Simulation summary

[DFT (r2SCAN)] Ba4Bi3ScO12 (Im-3m): electronic density of states at the Fermi level N(EF) = 0.20 per eV per atom
[DFT (r2SCAN)] La₃TiN₄ (Pmn2₁, #31): electronic density of states at the Fermi level N(EF) = 0.20 per eV per atom
[DFT (r2SCAN)] α-ThSi2-type calcium disilicide: electronic density of states at the Fermi level N(EF) = 0.25 per eV per atom
[DFT (r2SCAN)] Mg₁₂In₃Bi (P4/mmm, #123): electronic density of states at the Fermi level N(EF) = 0.43 per eV per atom
[DFT (r2SCAN)] Zr₂Se (Pnnm, #58): electronic density of states at the Fermi level N(EF) = 0.60 per eV per atom
[DFT (r2SCAN)] YGaAl (Pnma): electronic density of states at the Fermi level N(EF) = 0.56 per eV per atom
[DFT (r2SCAN)] YZr₅Al₃ (P6₃/mcm, #193): electronic density of states at the Fermi level N(EF) = 0.75 per eV per atom
[DFT (r2SCAN)] Sc3TiC2Se2 (P3m1): electronic density of states at the Fermi level N(EF) = 0.35 per eV per atom
[DFT (r2SCAN)] Ca₂Cu₃AgAl₄ (P4̄m2, #115): electronic density of states at the Fermi level N(EF) = 0.48 per eV per atom
[DFT (r2SCAN)] ZrInAl (I41/amd): electronic density of states at the Fermi level N(EF) = 0.26 per eV per atom
[DFT (r2SCAN)] ScPd₂Al₃ (P6/mmm, #191): electronic density of states at the Fermi level N(EF) = 0.38 per eV per atom
[DFT (r2SCAN)] Sr3Au8Bi (R3m): electronic density of states at the Fermi level N(EF) = 0.33 per eV per atom